First-principles data

According to r2SCAN meta-GGA, the (010) surface of triclinic Gd₂Si₂O₇ (terminated by O (out of 3 O) over O, 2 O (out of 3 O) and Si) has a surface formation energy of 0.91 J/m2.